{"formula": "antiperovskite La₃InC", "xc": "PET-MAD-S 1.6 (machine-learned potential)", "unit cell volume (5 atoms) [Å³]": 141.2}
{"formula": "PtInAl", "sg": "P4/mmm", "xc": "DFT-r2SCAN", "unit cell volume [Å³]": 233.5, "number of formula units Z": 4, "volume per atom [Å³]": 19.46}
{"formula": "Cd₂SeTe", "sg": "P3m1", "xc": "LAK", "unit cell volume [Å³]": 135.6, "number of formula units Z": 1, "volume per atom [Å³]": 33.89}
{"formula": "AsSCl", "sg": "P2₁/m", "xc": "SevenNet-0+D3(BJ) (machine-learned potential)", "unit cell volume [Å³]": 140.6, "number of atoms in the cell": 6, "volume per atom [Å³]": 23.43}